1. amorphous ZrO2, Pd on Zr's site, mean over sites: DFT-HSE06 (remark: this method missed its lab check; a learned potential made the glass; only 2 of 6 sites gave a value) vertical defect level above Ev, charge state 0 to +1 -0.14 eV, vertical charge transition level below the CBM, charge 0 to +1 5.33 eV
2. O0.5714In0.1429Ga0.1429Zn0.1429 glass, Sb_In, averaged over sites: DFT-HSE06 (remark: this method missed its lab check; a learned potential made the glass; often inside a band) vertical defect level above Ev, charge state +1 to 0 2.94 eV, vertical charge transition level below the CBM, charge +1 to 0 -0.25 eV
3. amorphous La2Hf2O7, In on Hf's site, mean over sites: DFT-HSE06 (remark: this method missed its lab check; a learned potential made the glass; only 1 of 6 sites gave a value) vertical defect level above Ev, charge state -1 to 0 -0.06 eV, vertical charge transition level below the CBM, charge -1 to 0 5.46 eV
4. O0.6667Ti0.3333 glass, Fe_i, averaged over sites: DFT-HSE06 (remark: this method missed its lab check; a learned potential made the glass; only 2 of 6 sites gave a value) vertical defect level above Ev, charge state +3 to +4 -0.14 eV, vertical charge transition level below the CBM, charge +3 to +4 4.41 eV
5. amorphous HfAl2O5, Sn on Hf's site, mean over sites: DFT-HSE06 (remark: this method missed its lab check; a learned potential made the glass) vertical defect level above Ev, charge state 0 to -1 5.76 eV, vertical charge transition level below the CBM, charge 0 to -1 0.02 eV, vertical defect level above Ev, charge state -1 to 0 2.65 eV, vertical charge transition level below the CBM, charge -1 to 0 3.08 eV, vertical defect level above Ev, charge state -1 to -2 5.30 eV, vertical charge transition level below the CBM, charge -1 to -2 0.43 eV
6. amorphous La2Si2O7, holes trapped by the film itself, mean over sites: DFT-HSE06 (remark: this method missed its lab check; a learned potential made the glass) vertical defect level above Ev, charge state +1 to 0 2.90 eV, vertical charge transition level below the CBM, charge +1 to 0 2.94 eV
7. O0.6364Zr0.1818Al0.1818 glass, Ag_Al, averaged over sites: DFT-HSE06 (remark: this method missed its lab check; a learned potential made the glass) vertical defect level above Ev, charge state -1 to -2 3.76 eV, vertical charge transition level below the CBM, charge -1 to -2 1.51 eV, vertical defect level above Ev, charge state -2 to -1 0.96 eV, vertical charge transition level below the CBM, charge -2 to -1 4.32 eV